First-principles data

formula, space group, case, theory, remark, result, measured
SrAgF6, R-3m, -, r²SCAN, -, energy above hull 14 meV/atom; cohesive energy 3.45 eV/atom; states at Fermi level 0.25 per eV per atom; unenhanced Sommerfeld coefficient 4.64 mJ/(mol K²); density 4.80 g/cm³, -
Rh6MgSi4, No. 187, -, r²SCAN, -, energy above hull 0.0 meV/atom; cohesive energy 5.67 eV/atom; states at Fermi level 0.33 per eV per atom; unenhanced Sommerfeld coefficient 8.6 mJ/(mol K²); density 8.12 g/cm³, -
CuRuHf4, No. 123, -, r²SCAN, -, energy above hull 48 meV/atom; cohesive energy 6.26 eV/atom; states at Fermi level 0.67 per eV per atom; unenhanced Sommerfeld coefficient 9.42 mJ/(mol K²); density 13.11 g/cm³; formation energy with spin-orbit coupling -0.322 eV/atom, -
Pt2LaSrP2, No. 164, -, r²SCAN, -, energy above hull 0.0 meV/atom; cohesive energy 5.39 eV/atom; states at Fermi level 0.19 per eV per atom; unenhanced Sommerfeld coefficient 2.76 mJ/(mol K²); density 8.69 g/cm³; formation energy with spin-orbit coupling -1.399 eV/atom, -
AgHf2N, No. 63, -, r²SCAN, -, energy above hull 28 meV/atom; cohesive energy 6.10 eV/atom; states at Fermi level 0.30 per eV per atom; unenhanced Sommerfeld coefficient 2.80 mJ/(mol K²); density 12.7 g/cm³; formation energy with spin-orbit coupling -1.005 eV/atom, -
RhNb3, No. 225, -, GGA-PBEsol, -, lowest optical phonon at the zone centre (negative if imaginary) 172.3 cm⁻¹; mean linear thermal expansion coefficient at 300 K 6.790 10⁻⁶/K; mean Grüneisen parameter at 300 K 1.806; heat capacity at constant pressure at 300 K 96.96 J/(mol K); entropy at 298.15 K 127.24 J/(mol K), -
AgLaSrSi3, No. 69, -, r²SCAN, -, energy above hull 39 meV/atom; cohesive energy 4.36 eV/atom; states at Fermi level 0.46 per eV per atom; unenhanced Sommerfeld coefficient 6.54 mJ/(mol K²); density 4.99 g/cm³, -
a-In0.64Ga0.23Hf0.13Ox, -, -, r2SCAN+rVV10, a learned potential made the glass, vibrational entropy at 300 K 2.61 k_B per atom; zero-point energy 63.2 meV/atom, -
211 MAX phase AlV2C, -, biaxially strained by +0.75% in the (10-10) plane, PBEsol+DMFT, -, electronic heat capacity coefficient γ 7.508 mJ/(mol K²), "unstrained AlV2C (MAX phase, P63/mmc): Sommerfeld coefficient 9.08 mJ/(mol K²) (low-temperature heat capacity)"
A15 Nb3Si, No. 223, -, PBEsol+DMFT, -, electronic heat capacity coefficient γ 13.068 mJ/(mol K²), Sommerfeld coefficient 24 mJ/(mol K²) (A15)
PmPo, No. 225, -, r2SCAN+rVV10, 4f levels left out, energy above hull 36 meV/atom; states at Fermi level 0.63 per eV per atom; unenhanced Sommerfeld coefficient 2.96 mJ/(mol K²); density 8.82 g/cm³; formation energy with spin-orbit coupling -1.176 eV/atom, -
NiTmP, No. 194, -, PBEsol+DMFT at 600 K with a fixed double counting, 4f levels left out, "magnetic ions' share of the states at the poorer edge of the gap by DMFT, taken as 0 if there is no gap or a wide band sets it 0.00 %; electronic heat capacity coefficient by DMFT 3.3 mJ/(mol K²)", -